First-principles data

Compound & Space group & Method & Result \\
\hline
Li$_{3}$Ce$_{2}$YSe$_{6}$ & C2/m, no. 12 & r2SCAN shifted to the HSE06 gap & calculated absorption onset energy minus bandgap 0.53 eV; energy at which direct absorption first reaches 10 per micrometre 4.84 eV; coefficient of direct absorption for 589 nm light 0.00 per μm; ideal PCE at 0.5 μm absorber thickness (direct transitions only) 2.9 % \\
V3Zn2C & P4132 & r²SCAN & modulus of elasticity in shear 125 GPa; E-modulus 310 GPa; ν 0.24; crystal density 6.88 g/cm^3; bulk modulus (K) 198 GPa; elastic anisotropy (universal index) 0.07 \\